DFT results

TlCu$_{2}$PdCl$_{8}$ (P-1, triclinic) was studied in r2SCAN+rVV10, where its conventional cell volume equals 285.6 Å³, its number of atoms in the cell equals 12 and its volume per atom equals 23.80 Å³.
Within r2SCAN, Al$_{3}$AsP$_{2}$ (P4$_{2}$/mmc, tetragonal) is found to have a conventional cell volume (12 atoms) of 315.0 Å³.
Ba$_{2}$Cu$_{2}$In (Immm, orthorhombic) was studied in rev-vdW-DF2, where its cell volume V (10 atoms) equals 287.0 Å³ and its volume per atom equals 28.70 Å³.
Within SevenNet-l3i5 (machine-learned potential), ZrGeO$_{4}$ (Cmmm, orthorhombic) is found to have a conventional cell volume (Z = 2) of 138.5 Å³.
Within PET-OMat-S (machine-learned potential), Zr$_{2}$RhP (Amm2, orthorhombic) is found to have a cell volume V (8 atoms) of 142.9 Å³.
GaF$_{3}$ (Pm-3m, cubic) was studied in PBEsol, where its cell volume V equals 53.98 Å³ and its number of atoms in the cell equals 4.
Ru$_{4}$Cu$_{3}$Ag (R-3m, rhombohedral) was studied in PBE, where its unit cell volume (hexagonal axes, Z = 3) equals 332.1 Å³.
Within r2SCAN, VTcB2 (I41md) is found to have a volume of the unit cell (16 atoms) of 149.3 Å³.